First-principles data

| Formula | Space group | Theory | Result |
|---|---|---|---|
| KCrGeSe3 | P21/m, #11 | r2SCAN+rVV10 | me*[010] 0.57 m0; me* (17° from [101]) 0.61 m0; me* (4° from [10−1]) 2.5 m0 |
| AgSbI | P-1 | r2SCAN+rVV10 | closest Ag–Sb contact distance 2.77 angstrom; closest Ag–I contact distance 2.80 angstrom |
| NiSiTe | Pca21, #29 | DFT (r2SCAN) | average Ni Bader charge -0.32 e; average Si Bader charge 0.55 e; average Te Bader charge -0.23 e |
| SrLa4Te5 | I4/mmm, #139 | r2SCAN+rVV10 | closest La–Te contact distance 3.21 angstrom; closest Sr–Te contact distance 3.24 angstrom |